Calculations on trigonal AgC3S6Zr6 [No. 162] with r2SCAN meta-GGA yield a volume of the unit cell (16 atoms) of 299.4 Å³.

Calculations on tetragonal IrTa2 [No. 139] with PET-MAD-S 1.6 (machine-learned potential) yield a volume of the unit cell of 101.4 Å³, a number of atoms in the cell of 6 and a volume per atom of 16.89 Å³.

Calculations on orthorhombic MoW [No. 74] with EAM (force field) yield a volume of the unit cell of 127.0 Å³ and a number of formula units Z of 4.

With r2SCAN meta-GGA, we obtain for Zr4CN [Imma] a volume of the unit cell of 404.2 Å³ and a number of atoms in the cell of 24.

With r2SCAN meta-GGA, we obtain for orthorhombic Ba6Se5Te3Zr [No. 42] a volume of the unit cell (60 atoms) of 2384 Å³.

With DFT (PBE), we obtain for tetragonal Ba3In2O6 [No. 139] a volume of the unit cell (Z = 2) of 392.7 Å³ and a volume per atom of 17.85 Å³.

With r2SCAN meta-GGA, we obtain for rhombohedral Ac3K4O8Pu [No. 166] a volume of the unit cell (hexagonal axes) of 933.6 Å³ and a number of formula units Z of 3.

With DFT (PBEsol), we obtain for trigonal CoIr2 [No. 164] a volume of the unit cell of 39.00 Å³ and a number of formula units Z of 1.

Calculations on orthorhombic Ge2SSn2Te3 [No. 47] with PET-MAD-S 1.6 (machine-learned potential) yield a volume of the unit cell of 222.0 Å³ and a number of formula units Z of 1.

With OFR2, we obtain for Fr2LuAgI5Br [I4mm] a volume of the unit cell (20 atoms) of 802.6 Å³.

With r2SCAN+U, we obtain for triclinic O40PdTi16V7 [No. 2] a volume of the unit cell of 689.9 Å³, a number of atoms in the cell of 64 and a volume per atom of 10.78 Å³.

With PET-OMAD-S (machine-learned potential), we obtain for cubic As3Ga4Sb [No. 215] a volume of the unit cell of 192.9 Å³ and a number of formula units Z of 1.